Calculations on Fe2Ba3O5Br2 (space group I4/mmm, No. 139) with r2SCAN yield a maximum local magnetic moment of 3.60 Bohr magnetons, a magnetic polarization J of 0.00 T and a FM stabilisation energy against the most favourable competing order of -349 meV per magnetic atom.
Calculations on CrNi4Cl10 (space group P-1, No. 2) with r²SCAN+U+rVV10 (remark: the magnetic order is undecided) yield a maximum local magnetic moment of 3.45 Bohr magnetons, a magnetic polarization J of 0.00 T and a FM stabilisation energy against the most favourable competing order of -8 meV per magnetic atom.
With PBE+U, we obtain for Co3V2O8 (space group R-3m) a maximum local magnetic moment of 2.56 Bohr magnetons, a magnetic polarization J of 0.71 T and a FM stabilisation energy against the most favourable competing order of 1 meV per magnetic atom.
With r2SCAN, we obtain for VFeCoBe (space group P42/mmc) (remark: the magnetic order is undecided) a maximum local magnetic moment of 0.50 Bohr magnetons, a magnetic polarization J of 0.00 T, an abs((N_↑ − N_↓)/(N_↑ + N_↓)) at EF of 0.0 % and a FM stabilisation energy against the most favourable competing order of -1.5 meV per magnetic atom.
With r2SCAN, we obtain for TiScNaF6 (space group P-31c, No. 163) (remark: the magnetic order is undecided) a maximum local magnetic moment of 1.34 Bohr magnetons, a magnetic polarization J of 0.19 T and a FM stabilisation energy against the most favourable competing order of 0.0 meV per magnetic atom.
Calculations on CuH2F4 (space group P2_1/c, No. 14) with r²SCAN+rVV10 yield a maximum local magnetic moment of 0.76 Bohr magnetons, a magnetic polarization J of 0.00 T and a FM stabilisation energy against the most favourable competing order of -33 meV per magnetic atom.
With r²SCAN+U, we obtain for cubic perovskite rubidium manganese trichloride a maximum local magnetic moment of 4.47 Bohr magnetons, a magnetic polarization J of 0.00 T and a FM stabilisation energy against the most favourable competing order of -39 meV per magnetic atom. Experiment gives RbMnCl3 (phase not stated) an ordered moment of 4.2 μB (for Mn, 4.2 K, from (102) magnetic line, neutron diffraction).
Calculations on Mn13Ba8Ge3O40 (space group P2/m, No. 10) with r²SCAN+U (remark: the magnetic order is undecided) yield a maximum local magnetic moment of 2.70 Bohr magnetons.